| formula | space group | functional | remark | result |
|---|---|---|---|---|
| Sr8As5Br | I-4 | r2SCAN+rVV10 | - | unit cell volume (Z = 2) 844.5 Å³ |
| Cs5KP2 | P-6m2 | BEEF-vdW | - | unit cell volume 381.5 Å³; number of formula units Z 1 |
| Cr | I-43m | PET-OMat-S (machine-learned potential) | - | unit cell volume (58 atoms) 687.0 Å³ |
| Cs3Bi2V2O8(AsO4) | C2/c | DFT-PBEsol | - | cell volume (80 atoms) 1401 Å³; volume per atom 17.51 Å³ |
| InAlO3 | R32 | DFT-PBE | - | unit-cell volume (hexagonal axes) 327.3 Å³; number of formula units Z 6 |
| AuNi3In2 | P-6m2 | MACE-MPA-0 (machine-learned potential) | - | unit cell volume (6 atoms) 94.68 Å³ |
| Li2TaNbO6 | R-3 | DFT-PBE | - | unit cell volume (hexagonal axes, 30 atoms) 325.4 Å³ |
| SrCaSi2N4 | P21 | DFT-r2SCAN | - | unit-cell volume (16 atoms) 200.3 Å³ |
| Ir4Ni | Immm | DFT-HSE06 | - | unit-cell volume 133.6 Å³; number of atoms in the cell 10 |
| V4Fe4Zn3Cu | I4mm | DFT-r2SCAN | doubtful | unit cell volume (24 atoms) 299.9 Å³ |
| SiSn | R-3m | PET-OMAD-S (machine-learned potential) | - | unit cell volume (hexagonal axes) 322.3 Å³; number of formula units Z 6 |
| Y5GeSi2 | I4/mcm | DFT-r2SCAN | - | conventional cell volume 784.0 Å³; number of atoms in the cell 32 |
| Sr2FeTaO6 | Fm-3m | r2SCAN+U | - | cell volume V (Z = 4) 504.0 Å³ |
| MoWC2 | R-3m | DFT-r2SCAN | - | unit-cell volume (hexagonal axes) 125.1 Å³; number of atoms in the cell 12 |
| NbIr3 | Pm-3m | MACE-MPA-0 (machine-learned potential) | - | unit-cell volume (4 atoms) 60.81 Å³; volume per atom 15.20 Å³ |
| Co2NiSn2S2 | C2/m | DFT-PBE | - | cell volume (Z = 2) 226.6 Å³ |
| In6Ga4As3P5Sb2 | Cm | DFT-PBEsol | - | cell volume V 1029 Å³; number of formula units Z 2 |
| YScMg7Sn | P4/mmm | DFT-r2SCAN | - | unit cell volume 475.4 Å³; number of atoms in the cell 20 |
| strontium aluminate | P21/m | DFT-PBEsol | - | volume of the conventional unit cell 154.9 Å³; number of atoms in the cell 14 |
| gallium arsenide | - | PET-OMAD-S (machine-learned potential) | - | cell volume 181.7 Å³; number of formula units Z 4 |
| AgAu2BiO | I4/mmm | r2SCAN+rVV10 | - | conventional cell volume (Z = 4) 369.6 Å³ |
| Hf4Zr2InBi2 | Amm2 | DFT (LDA) | - | unit-cell volume 395.9 Å³; number of atoms in the cell 18 |
| thulium oxyiodide | P4/nmm | optB86b-vdW | - | volume of the conventional unit cell (Z = 2) 136.5 Å³ |
| defect chalcopyrite ZnGa2Se4 | I-4 | rev-vdW-DF2 | - | conventional cell volume 338.9 Å³; number of formula units Z 2; volume per atom 24.21 Å³ |
| Li5ReN4 | Pmmn | DFT-PBEsol | - | unit cell volume (Z = 2) 214.3 Å³ |
| WCoSi | Amm2 | DFT-PBE | - | unit cell volume (24 atoms) 296.6 Å³ |
| CrNi4 | I4/m | DFT-r2SCAN | - | cell volume 104.9 Å³; number of atoms in the cell 10 |
| CuC2N3 | Cmcm | HSE06+D3 | - | conventional cell volume (Z = 4) 347.7 Å³; volume per atom 14.49 Å³ |
| MgSnGe2O6 | C2/c | DFT-r2SCAN | - | volume of the unit cell (40 atoms) 572.0 Å³ |
| Ga4SeS3Te2 | Cm | DFT-PBEsol | - | volume of the unit cell 518.8 Å³; number of atoms in the cell 20 |
| CrNi2Pt8 | C2/m | DFT-r2SCAN | - | conventional cell volume 317.7 Å³; number of formula units Z 2 |
| NaAuSe | Cmcm | DFT-HSE06 | - | unit cell volume (12 atoms) 313.8 Å³ |